Simulation summary

| compound | symmetry | case | functional | remark | result |
|---|---|---|---|---|---|
| Ba2PdF6 | Cmce | holes | r²SCAN + spin-orbit coupling | The holes are so heavy that they may hop rather than move in bands, which the calculation assumes | Seebeck coefficient at 300 K (doping 1e+18 per cm³) 808 μV/K; Seebeck coefficient at 300 K (doping 1e+19 per cm³) 609 μV/K; Seebeck coefficient at 300 K (doping 1e+20 per cm³) 410 μV/K; Seebeck coefficient at 300 K (doping 1e+21 per cm³) 206 μV/K |
| cadmium hexafluorozirconate (CdZrF6) | Fm-3m | hole carriers | r²SCAN + spin-orbit coupling | - | Seebeck coefficient at 300 K (doping 1e+18 per cm³) 755 μV/K; Seebeck coefficient at 300 K (doping 1e+19 per cm³) 556 μV/K; Seebeck coefficient at 300 K (doping 1e+20 per cm³) 358 μV/K; Seebeck coefficient at 300 K (doping 1e+21 per cm³) 162 μV/K |
| vanadyl arsenate (VO(AsO4)) | Pnma | hole carriers | r²SCAN + spin-orbit coupling | - | Seebeck coefficient at 300 K (doping 1e+18 per cm³) 724 μV/K; Seebeck coefficient at 300 K (doping 1e+19 per cm³) 526 μV/K; Seebeck coefficient at 300 K (doping 1e+20 per cm³) 328 μV/K; Seebeck coefficient at 300 K (doping 1e+21 per cm³) 134 μV/K |
| Sr5Te4S | I4/mmm | electrons | HSE06 + spin-orbit coupling | - | Seebeck coefficient at 300 K (doping 1e+18 per cm³) -459 μV/K; Seebeck coefficient at 300 K (doping 1e+19 per cm³) -270 μV/K; Seebeck coefficient at 300 K (doping 1e+20 per cm³) -110 μV/K; Seebeck coefficient at 300 K (doping 1e+21 per cm³) -28 μV/K |
| KNaGeO3 | Pna2_1 | free carriers (electrons) | HSE06 + spin-orbit coupling | - | Seebeck coefficient at 300 K (doping 1e+18 per cm³) -386 μV/K; Seebeck coefficient at 300 K (doping 1e+19 per cm³) -197 μV/K; Seebeck coefficient at 300 K (doping 1e+20 per cm³) -60 μV/K |
| diopside-type CaMgGe2O6 | - | free carriers (electrons) | r²SCAN + spin-orbit coupling | - | Seebeck coefficient at 300 K (doping 1e+18 per cm³) -379 μV/K; Seebeck coefficient at 300 K (doping 1e+19 per cm³) -191 μV/K; Seebeck coefficient at 300 K (doping 1e+20 per cm³) -58 μV/K |
| HgC12N6H8Br2 | P-1 | free carriers (electrons) | r²SCAN + spin-orbit coupling | The undoped crystal's own electrons and holes change the coefficient by 10 μV/K or more up to 10¹⁸ per cm³ at 900 K, and the second set's often at heavier doping and lower temperature too. Those values hang on the gap, and on giving electrons and holes the same relaxation time. r2SCAN usually makes a gap too narrow. HSE06 gives these bands a gap of 2.51 eV | Seebeck coefficient at 300 K (doping 1e+18 per cm³) -659 μV/K; Seebeck coefficient at 300 K (doping 1e+19 per cm³) -460 μV/K; Seebeck coefficient at 300 K (doping 1e+20 per cm³) -262 μV/K; Seebeck coefficient at 300 K (doping 1e+21 per cm³) -72 μV/K |
| Ga2GeO4 | Ama2 | free carriers (electrons) | r²SCAN + spin-orbit coupling | - | Seebeck coefficient at 300 K (doping 1e+18 per cm³) -607 μV/K; Seebeck coefficient at 300 K (doping 1e+19 per cm³) -412 μV/K; Seebeck coefficient at 300 K (doping 1e+20 per cm³) -235 μV/K; Seebeck coefficient at 300 K (doping 1e+21 per cm³) -114 μV/K |
| Bi3ScS6 | P2_1/m | hole carriers | r²SCAN + spin-orbit coupling | The undoped crystal's own electrons and holes change the coefficient by 10 μV/K or more up to 10¹⁹ per cm³ at 900 K, and the second set's often at heavier doping and lower temperature too. Those values hang on the gap, and on giving electrons and holes the same relaxation time. r2SCAN usually makes a gap too narrow. HSE06 gives these bands a gap of 1.07 eV | Seebeck coefficient at 300 K (doping 1e+18 per cm³) 516 μV/K; Seebeck coefficient at 300 K (doping 1e+19 per cm³) 320 μV/K; Seebeck coefficient at 300 K (doping 1e+20 per cm³) 140 μV/K; Seebeck coefficient at 300 K (doping 1e+21 per cm³) 35 μV/K |
| BiCu2AlSe4 | I-42m | free carriers (electrons) | r²SCAN + spin-orbit coupling | The undoped crystal's own electrons and holes change the coefficient by 10 μV/K or more up to 10¹⁹ per cm³ at 300 K, up to 10²⁰ at 600 K and up to 10²⁰ at 900 K, and the second set's often at heavier doping and lower temperature too. Those values, of which some even have their sign reversed, hang on the gap, and on giving electrons and holes the same relaxation time. r2SCAN usually makes a gap too narrow. HSE06 gives these bands a gap of 0.38 eV | Seebeck coefficient at 300 K (doping 1e+18 per cm³) 63 μV/K; Seebeck coefficient at 300 K (doping 1e+19 per cm³) -181 μV/K; Seebeck coefficient at 300 K (doping 1e+20 per cm³) -111 μV/K; Seebeck coefficient at 300 K (doping 1e+21 per cm³) -29 μV/K |
| CaSbAsO6 | P-31c | hole carriers | r²SCAN + spin-orbit coupling | The holes are so heavy that they may hop rather than move in bands, which the calculation assumes | Seebeck coefficient at 300 K (doping 1e+18 per cm³) 762 μV/K; Seebeck coefficient at 300 K (doping 1e+19 per cm³) 564 μV/K; Seebeck coefficient at 300 K (doping 1e+20 per cm³) 366 μV/K; Seebeck coefficient at 300 K (doping 1e+21 per cm³) 180 μV/K |
| Cu2SnS3 | Cc | electrons | HSE06 + spin-orbit coupling | - | Seebeck coefficient at 300 K (doping 1e+18 per cm³) -221 μV/K; Seebeck coefficient at 300 K (doping 1e+19 per cm³) -85 μV/K; Seebeck coefficient at 300 K (doping 1e+20 per cm³) -28 μV/K |
| Y3IrO6 | R-3 | hole carriers | r²SCAN + spin-orbit coupling | The holes are so heavy that they may hop rather than move in bands, which the calculation assumes | Seebeck coefficient at 300 K (doping 1e+18 per cm³) 764 μV/K; Seebeck coefficient at 300 K (doping 1e+19 per cm³) 565 μV/K; Seebeck coefficient at 300 K (doping 1e+20 per cm³) 366 μV/K; Seebeck coefficient at 300 K (doping 1e+21 per cm³) 156 μV/K |
| SrLa2O4 | Cmcm | electrons | r²SCAN + spin-orbit coupling | - | Seebeck coefficient at 300 K (doping 1e+18 per cm³) -484 μV/K; Seebeck coefficient at 300 K (doping 1e+19 per cm³) -290 μV/K; Seebeck coefficient at 300 K (doping 1e+20 per cm³) -119 μV/K; Seebeck coefficient at 300 K (doping 1e+21 per cm³) -30 μV/K |
| BaI2 | P-62m | holes | HSE06 + spin-orbit coupling | - | Seebeck coefficient at 300 K (doping 1e+18 per cm³) 597 μV/K; Seebeck coefficient at 300 K (doping 1e+19 per cm³) 400 μV/K; Seebeck coefficient at 300 K (doping 1e+20 per cm³) 215 μV/K; Seebeck coefficient at 300 K (doping 1e+21 per cm³) 60 μV/K |
| Ba2ZnGe2OS6 | P-421m | holes | r²SCAN + spin-orbit coupling | - | Seebeck coefficient at 300 K (doping 1e+18 per cm³) 718 μV/K; Seebeck coefficient at 300 K (doping 1e+19 per cm³) 520 μV/K; Seebeck coefficient at 300 K (doping 1e+20 per cm³) 323 μV/K; Seebeck coefficient at 300 K (doping 1e+21 per cm³) 130 μV/K |
| alpha-antimony tritelluride | - | hole carriers | r²SCAN + spin-orbit coupling | The undoped crystal's own electrons and holes change the coefficient by 10 μV/K or more up to 10¹⁸ per cm³ at 300 K, up to 10¹⁹ at 600 K and up to 10²⁰ at 900 K, and the second set's often at heavier doping and lower temperature too. Those values hang on the gap, and on giving electrons and holes the same relaxation time. r2SCAN usually makes a gap too narrow. HSE06 gives these bands a gap of 0.04 eV | Seebeck coefficient at 300 K (doping 1e+18 per cm³) 256 μV/K; Seebeck coefficient at 300 K (doping 1e+19 per cm³) 250 μV/K; Seebeck coefficient at 300 K (doping 1e+20 per cm³) 116 μV/K; Seebeck coefficient at 300 K (doping 1e+21 per cm³) 28 μV/K |
| SrTi2O5 | C2 | free carriers (electrons) | HSE06 + spin-orbit coupling | - | Seebeck coefficient at 300 K (doping 1e+18 per cm³) -504 μV/K; Seebeck coefficient at 300 K (doping 1e+19 per cm³) -308 μV/K; Seebeck coefficient at 300 K (doping 1e+20 per cm³) -132 μV/K; Seebeck coefficient at 300 K (doping 1e+21 per cm³) -35 μV/K |
| WMo2Se6 | P3m1 | electrons | r²SCAN + spin-orbit coupling | The undoped crystal's own electrons and holes change the coefficient by 10 μV/K or more up to 10¹⁸ per cm³ at 900 K, and the second set's often at heavier doping and lower temperature too. Those values hang on the gap, and on giving electrons and holes the same relaxation time. r2SCAN usually makes a gap too narrow. HSE06 gives these bands a gap of 1.30 eV | Seebeck coefficient at 300 K (doping 1e+18 per cm³) -595 μV/K; Seebeck coefficient at 300 K (doping 1e+19 per cm³) -398 μV/K; Seebeck coefficient at 300 K (doping 1e+20 per cm³) -214 μV/K; Seebeck coefficient at 300 K (doping 1e+21 per cm³) -75 μV/K |
| ZnMoN2 | P6_3mc | hole carriers | HSE06 + spin-orbit coupling | - | Seebeck coefficient at 300 K (doping 1e+18 per cm³) 413 μV/K; Seebeck coefficient at 300 K (doping 1e+19 per cm³) 220 μV/K; Seebeck coefficient at 300 K (doping 1e+20 per cm³) 70 μV/K |
| Ca3Al2P4 | C2/c | hole carriers | HSE06 + spin-orbit coupling | - | Seebeck coefficient at 300 K (doping 1e+18 per cm³) 399 μV/K; Seebeck coefficient at 300 K (doping 1e+19 per cm³) 210 μV/K; Seebeck coefficient at 300 K (doping 1e+20 per cm³) 71 μV/K; Seebeck coefficient at 300 K (doping 1e+21 per cm³) 21 μV/K |
| CuMg2GaSe4 | I-42m | hole carriers | r²SCAN + spin-orbit coupling | - | Seebeck coefficient at 300 K (doping 1e+18 per cm³) 607 μV/K; Seebeck coefficient at 300 K (doping 1e+19 per cm³) 412 μV/K; Seebeck coefficient at 300 K (doping 1e+20 per cm³) 240 μV/K; Seebeck coefficient at 300 K (doping 1e+21 per cm³) 121 μV/K |
| AlVO4 | C2221 | holes | HSE06 + spin-orbit coupling | - | Seebeck coefficient at 300 K (doping 1e+18 per cm³) 766 μV/K; Seebeck coefficient at 300 K (doping 1e+19 per cm³) 567 μV/K; Seebeck coefficient at 300 K (doping 1e+20 per cm³) 369 μV/K; Seebeck coefficient at 300 K (doping 1e+21 per cm³) 172 μV/K |
| cubic lanthanum(III) oxide | - | hole carriers | r²SCAN + spin-orbit coupling | - | Seebeck coefficient at 300 K (doping 1e+18 per cm³) 605 μV/K; Seebeck coefficient at 300 K (doping 1e+19 per cm³) 408 μV/K; Seebeck coefficient at 300 K (doping 1e+20 per cm³) 221 μV/K; Seebeck coefficient at 300 K (doping 1e+21 per cm³) 77 μV/K |